First-principles data

r²SCAN with HSE06 band edges run on Hf4CuSi4/GaP(001) metal-semiconductor junction (remark: this method failed its lab check) finished: electron injection barrier = 0.98 eV, hole injection barrier = 1.25 eV
r2SCAN run on ordered Au7Sb0.5As0.5 [Amm2, #38] finished: plasma energy ħω_p = 5.31 eV, Fermi-surface rms average of v_F = 8.50 ×10⁵ m/s, ρ_0λ product = 15.7 ×10⁻¹⁶ Ω m², lowest plasma frequency ω_p = 4.90 eV, highest plasma frequency ω_p in any direction = 5.73 eV, ρλ along the most favorable axis = 14.1 ×10⁻¹⁶ Ω m²
r2SCAN run on S1 Sc4 Se2 Si1 [P2/m, #10] finished: spectral position of the reflectivity minimum = 700 nm, reflectance at the dip = 33 %
r2SCAN run on Si4 Sr3 Zn4 [Immm, #71] finished: theoretical bandgap energy = 0.00 eV
r²SCAN+SOC run on Al3 Co2 Pt1 Zr3 [P-62m, #189] finished: orbital moment of Co for a-axis magnetisation = 0.046 μB
r2SCAN run on π-GdBO3 [C2/c, #15], at 600 kelvin finished: median phonon MFP for thermal transport = 41 nm, median group velocity v_g of the heat carriers = 3.5 km/s, median lifetime of the phonons responsible for heat conduction = 9.7 ps
r²SCAN+DMFT at 600 K with a fixed double counting, paramagnetic run on Co4 Cr2 P3 [Pm, #6], double counting: fixed, bands: r2scan, kelvin: 600 finished: DMFT bandgap E_g in the PM phase = 0.0 eV, long-time local moment from DMFT = 1.93 μB, DMFT local moment μ_loc (instantaneous) = 2.66 μB
r2SCAN run on black dioptase (CuSiO3) [R-3], (10-11) surface, ending in Cu over 2 O finished: Δz of surface Cu (positive away from the slab center) = -0.66 Å
r²SCAN with HSE06 band edges run on Mg3 N4 W1 [Pmn2_1, #31], magnesium-site aluminum (AlMg), Wyckoff site 4b, x = 0.25, y = 0.33, z = 0.5 (remark: further charges may be stable) finished: (0/+1) defect level above the top of the valence band = 3.74 eV, (0/+1) defect level below the bottom of the conduction band = 1.09 eV
r²SCAN shifted to the HSE06 gap run on Ir2 O9 Pd1 Sr4 [P1, #1] finished: refractive index n (λ → ∞) = 2.37, ε_inf = 5.61, refractive index at 589 nm = 2.54, static electronic birefringence = 0.576, birefringence (λ = 589 nm) = 0.987, direct absorption edge (α = 1 μm⁻¹) = 1.67 eV
r²SCAN+SOC run on B1 Cu1 Se2 [Pna2_1, #33] finished: r2SCAN E_g w/ SOC = 1.82 eV
r2SCAN run on F1 Se2 [P1, #1] (remark: signs depend on the cell's orientation) finished: second-order NLO tensor element d33 = -40.3 pm/V, second-order NLO tensor element d31 = 37.9 pm/V, second-order NLO tensor element d11 = -35.2 pm/V, second-order NLO tensor element d16 = 20.1 pm/V, second-order NLO tensor element d32 = -14.5 pm/V, second-order NLO tensor element d13 = -9.81 pm/V
HSE06 run on Cd5ZnS2Te4 [Cm], +1.5% biaxial strain in the (001) plane finished: theoretical min. direct gap = 1.344 eV, strain energy per atom = 3.790 meV/atom, mean in-plane stress σ_∥ (positive = tensile) = 1.207 GPa
r²SCAN+rVV10 run on dolomite CaMg(CO3)2 finished: theoretical bandgap energy = 5.86 eV
r2SCAN run on In1 Nb1 Ni1 Se3 [P2_1/m, #11] finished: g(E_F) = 0.13 per eV per atom
r2SCAN run on Bi2 Ca1 F11 [Ibam, #72] finished: g(E_F) = 0.22 per eV per atom
r2SCAN run on K2 O12 P4 Sr1 [I-4, #82], at 300 kelvin finished: frequency at which the normalised accumulated lattice thermal conductivity reaches 50% = 44 1/cm, frequency at which the normalised accumulated lattice thermal conductivity reaches 90% = 177 1/cm
r2SCAN run on Cu2 Ga1 In1 Se4 [I-4, #82] finished: elastic shear modulus = 27.2 GPa, Young's modulus of elasticity = 71.7 GPa, Poisson's ratio = 0.32, calculated density = 5.62 g/cm3, bulk modulus −V(∂P/∂V) = 65.3 GPa, universal elastic anisotropy (A_U) = 0.85
r2SCAN run on Ti4GeN3 [P63/mmc] finished: interband part of Im ε(ω) at a photon energy of 0.5 eV = 46, interband part of Im ε(ω) at a photon energy of 0.75 eV = 50, interband part of Im ε(ω) at a photon energy of 1 eV = 46, interband part of Im ε(ω) at a photon energy of 1.25 eV = 39, interband part of Im ε(ω) at a photon energy of 1.5 eV = 34, interband part of Im ε(ω) at a photon energy of 2 eV = 23
r²SCAN+rVV10 run on Ca1 S2 Sn1 [P2_1/m, #11], at 300 kelvin finished: κ_lat = 2.0 W/(m K), lattice thermal conductivity κ_l in the absence of isotopic disorder = 2.1 W/(m K), polycrystalline lattice thermal conductivity (100 nm grain size) = 1.7 W/(m K), lattice thermal diffusivity α_L = 1.2 mm²/s, isochoric volumetric heat capacity = 1.65 MJ/(m³ K), heat-capacity-weighted anharmonic phonon linewidth as a percentage of frequency = 4.6
r²SCAN+U shifted to the HSE06 gap run on Mn1 O6 Ta1 Ti1 [P4_2nm, #102] finished: refractive index n (λ → ∞) = 2.30, ε_inf = 5.29, refractive index at 589 nm = 2.40, static electronic birefringence = 0.221, birefringence (λ = 589 nm) = 0.237, direct absorption edge (α = 1 μm⁻¹) = 2.74 eV
r2SCAN run on Ag2 As1 Na4 P1 [Amm2, #38] finished: single-axis rms displacement u_rms (Na, 298 K) = 0.159 Å, single-axis rms displacement u_rms (Ag, 298 K) = 0.124 Å, single-axis rms displacement u_rms (As, 298 K) = 0.115 Å, single-axis rms displacement u_rms (P, 298 K) = 0.118 Å
r2SCAN run on Cu3 F8 Te1 [C222, #21] finished: V/N = 15.0 Å3/atom
r2SCAN run on In2Ga4Bi [P2/m] finished: interband part of Im ε(ω) at a photon energy of 0.5 eV = 143, interband part of Im ε(ω) at a photon energy of 0.75 eV = 103, interband part of Im ε(ω) at a photon energy of 1 eV = 86, interband part of Im ε(ω) at a photon energy of 1.25 eV = 60, interband part of Im ε(ω) at a photon energy of 1.5 eV = 46, interband part of Im ε(ω) at a photon energy of 2 eV = 24